DFT results

FeAgSb [P4/nmm, tetragonal] by r2SCAN+rVV10 -> conventional cell volume (6 atoms) 110.2 Å³, volume per atom 18.36 Å³
Ga₂NAs [P4̄m2, tetragonal] by r²SCAN -> unit cell volume (8 atoms) 130.4 Å³
MnPdO4 [P21/c] by GGA-PBEsol -> volume of the unit cell (Z = 2) 116.3 Å³
Ru₂SrBaO₆ [Imm2, orthorhombic] by SevenNet-l3i5 (machine-learned potential) -> conventional cell volume 261.2 Å³, number of atoms in the cell 20
Fe₃O₄F [P1̄, triclinic] by r2SCAN+U -> volume of the conventional unit cell 182.2 Å³, number of formula units Z 2
rutile (titanium dioxide) by LDA -> unit-cell volume 60.68 Å³, number of atoms in the cell 6, volume per atom 10.11 Å³
Ba₂SiGeSe₆ [C2, monoclinic] by HISS -> unit-cell volume (20 atoms) 589.6 Å³, volume per atom 29.48 Å³
AlZn₂Y₄ [R3̄m, rhombohedral] by MACE-MPA-0 (machine-learned potential) -> cell volume (hexagonal axes, 21 atoms) 532.3 Å³
Rb2WO4 [Fd-3m] by GGA-PBE -> cell volume V (Z = 8) 1154 Å³, volume per atom 20.60 Å³
C₁₁H₉FN₂O₂ [P1̄, triclinic] by r2SCAN+rVV10 -> volume of the conventional unit cell 464.0 Å³, number of atoms in the cell 50
Ti₂Mg₂C [P3̄m1, trigonal] by r²SCAN -> unit cell volume (Z = 1) 83.50 Å³
PbZnCa [P6₃mc, hexagonal] by r²SCAN -> volume of the conventional unit cell (Z = 2) 148.7 Å³, volume per atom 24.79 Å³
vanadium sesquioxide (V₂O₃) [Ia3̄, cubic] by HSE -> unit cell volume 824.0 Å³, number of formula units Z 16
HT-lithium cobalt oxide by PET-OMat-S (machine-learned potential) -> volume of the conventional unit cell (hexagonal axes, 12 atoms) 97.61 Å³
SnAu₅Ag₃ [Imm2, orthorhombic] by GGA-PBEsol -> volume of the unit cell (18 atoms) 314.6 Å³
CaTe3 [P-421m] by r²SCAN -> volume of the conventional unit cell 255.8 Å³, number of atoms in the cell 8, volume per atom 31.98 Å³